{"formula": "Ta0.5Nb1.5O5", "sg": "C2/c", "case": "random solid solution", "xc": "hybrid DFT (HSE06)", "calculated Eg^SOC [eV]": 4.17, "calculated smallest valence-to-conduction band separation at the same k-point [eV]": 4.39, "calculated band-gap bowing [eV]": 0.49}
{"formula": "VPt2 on ZnO(000-1)", "xc": "r2SCAN with HSE06 band edges", "remark": "this method failed its lab check", "φBn [eV]": 0.02, "φBp [eV]": 2.48}
{"formula": "Hg(C5H3N6)2·2H2O (001)", "sg": "P21/c", "xc": "r2SCAN+rVV10", "E_surf [J m-2]": 0.18}
{"formula": "NiAuO2", "sg": "R-3m", "xc": "r2SCAN+U", "Ni 3d contribution to N(EF) in states per eV per Ni atom": 0.38, "Au 5d contribution to N(EF) in states per eV per Au atom": 0.60, "O 2p contribution to N(EF) in states per eV per O atom": 0.50}
{"formula": "hexagonal NbAu2(10-10) on cubic LaAlO3(110)", "xc": "r2SCAN+rVV10", "remark": "this method failed a lab check: work of separation", "ideal work of separation [J m-2]": 2.13}
{"formula": "Sc4GaPSe2", "sg": "P2/m", "xc": "DFT (r2SCAN)", "Drude plasma energy ħΩ_p [eV]": 2.58, "root-mean-square Fermi velocity [×10⁵ m/s]": 4.69, "ρ·λ [×10⁻¹⁶ Ω m²]": 36.1, "smallest intraband plasma frequency [eV]": 2.41, "ħω_p (max) [eV]": 2.81, "ρλ along the most favorable axis [×10⁻¹⁶ Ω m²]": 33.5}
{"formula": "BaMoON2", "sg": "C2221", "xc": "r2SCAN + SOC", "energy separation of the spin-split valence bands [meV]": 0.00, "spin splitting of the conduction band [meV]": 0.00}
{"formula": "hexagonal MoN(11-20) on hexagonal MoS2(0001)", "xc": "r2SCAN+rVV10", "smallest cross-interface atomic separation [Å]": 2.47, "interfacial dipole [eV]": -0.70}